Computed values

crystal  symmetry  case  method  remark  result  expt.
triclinic CoCr3P6Te2O24  P1, no. 1  -  HSE06 hybrid DFT  -  calculated least direct gap 2.54 eV; calculated band gap with spin-orbit coupling 1.94 eV  -
C6H2CdN2O4  P21/c  -  r2SCAN+rVV10  -  mean electron mass 6.80 electron masses  -
triclinic Bi4O7  P-1, no. 2  +3% (100) biaxial strain  r2SCAN meta-GGA  -  static permittivity 42  -
triclinic (H3O)Br·2H2O  P1, no. 1  -  r2SCAN+rVV10  -  energy above hull 21 meV/atom; cohesive energy 3.36 eV/atom; density 1.99 g/cm³  HBr(H2O)3 (Aea2): density 2.06 g/cm³ (single crystal, 211 K, X-ray density, X-ray diffraction)
HgGa4Sb4Te  R3m  at 300 K  r2SCAN+rVV10  -  lattice thermal conductivity (a) 4.2 W/(m K); lattice thermal conductivity (b) 4.2 W/(m K); lattice thermal conductivity (c) 1.0 W/(m K)  -
hexagonal DyCd2  P6/mmm, no. 191  -  r2SCAN meta-GGA  -  plasma energy (a) 4.7 eV; plasma energy (c) 6.6 eV  -
Gd2Ni2O5  P4/mmm  -  r2SCAN+U  -  energy of formation -2.4 eV per atom  -
tetragonal CaCuMg30O32  P4/mmm, no. 123  -  r2SCAN meta-GGA  -  volume 9 Å³ per atom  -
monoclinic BiInS3  P2_1/m, no. 11  interstitial H atom (H_i), in the growth environment that most promotes this defect  r2SCAN+rVV10 with HSE06 band edges  -  formation energy with Fermi level in mid gap 0.85 eV  -
tetragonal K2BaBiH  P4/mmm, no. 123  -  r2SCAN+rVV10  -  energy of formation -0.7 eV per atom  -
orthorhombic vanadium pentoxide  Pnma, no. 62  N dopant on an O site (N_O), on the 4c site with fractional coordinates (0.07, 0.25, 0.54)  r2SCAN+rVV10 with HSE06 band edges  further charges may be stable  transition level above valence band (+3/+2) 1.70 eV; transition level below conduction band (+3/+2) 1.86 eV; transition level above valence band (+2/+1) 2.13 eV; transition level below conduction band (+2/+1) 1.43 eV; transition level above valence band (+1/-1) 2.42 eV; transition level below conduction band (+1/-1) 1.14 eV  -
Sr2Ca2Mn3TiO12  Pm  -  r2SCAN+U  -  elastic constant (C44) 122 GPa; elastic constant (C55) 115 GPa; elastic constant (C66) 118 GPa; elastic constant (C15) 3.9 GPa; elastic constant (C25) 2.6 GPa; elastic constant (C35) 1.0 GPa  -